DFT results

film of PdSi(111) on PtSe2(0001); r2SCAN+rVV10; work of separation W_sep 0.997 J/m2; minimum interfacial distance 2.41 Å; work function difference (PdSi minus PtSe2) -0.486 eV